Q: What does PBEsol+DMFT give for MgLa2CoCd (P4/mmm, No. 123)?
A: The electronic heat capacity coefficient γ is 9.100 mJ/(mol K²).

Q: What does r2SCAN give for FeRu4Ga3 (P4/mmm, No. 123)?
A: The energy above hull is 27 meV/atom, the cohesive energy is 5.05 eV/atom, the states at Fermi level is 0.82 per eV per atom, the unenhanced Sommerfeld coefficient is 15.44 mJ/(mol K²) and the density is 10.42 g/cm³.

Task: estimate the r2SCAN result for Cu6GeMoS8 (P6_3mc, No. 186).
Answer: isochoric heat capacity (50 K) 93 J/(mol K), isochoric heat capacity (100 K) 205 J/(mol K), isochoric heat capacity (200 K) 318 J/(mol K), isochoric heat capacity (298 K) 358 J/(mol K), isochoric heat capacity (600 K) 389 J/(mol K) and isochoric heat capacity (1000 K) 395 J/(mol K)

Q: What does PBEsol+DMFT give for Co3Ni (P-6m2, No. 187)?
A: The electronic heat capacity coefficient γ is 54.12 mJ/(mol K²).